DFT (PBEsol) run on CaPd2P2 [No. 69] finished: bulk modulus = 128 GPa
DFT (PBE) run on Hf5Au4Al [P4/n] finished: magnetic moment = 0.00 μB per atom
DFT (PBEsol) run on cassiterite (SnO2), -0.75% equibiaxial strain in (001) finished: electron effective mass = 0.17 electron masses; vs experiment: unstrained SnO2 (P42/mnm): electron mass 0.3 m_e (density-of-states)
r2SCAN meta-GGA run on Ba2ZnAs2 [Ibam] finished: calculated Kane energy of the transition across the least direct gap = 0.99 eV, calculated height of the onset of absorption above the band gap = 0.20 eV